Crystal & Space group & Method & Result \\
\hline
GaSr2Ba & P4/mmm & HSE06 & unit cell volume 178.1 Å³; number of formula units Z 1 \\
fluorite-type LuH2 & Fm-3m & MS2 & unit cell volume (12 atoms) 123.8 Å³ \\
Zn4RhZr5 & P4/mmm & PET-OMat-S (machine-learned potential) & conventional cell volume 184.9 Å³; number of formula units Z 1; volume per atom 18.49 Å³ \\
GeCSi6 & Pm & PBE & volume of the unit cell (Z = 1) 144.0 Å³ \\
PaF5 & I4/m & r2SCAN+rVV10 & unit cell volume (12 atoms) 180.5 Å³; volume per atom 15.04 Å³ \\
CoPtFe2 & I4/mmm & EAM (force field) & unit-cell volume (8 atoms) 95.17 Å³ \\
CaBaPI & Pmm2 & r2SCAN & unit cell volume 184.2 Å³; number of atoms in the cell 4 \\
InGaTe2 & P4/mmm & AM05 & volume of the unit cell 108.6 Å³; number of atoms in the cell 4 \\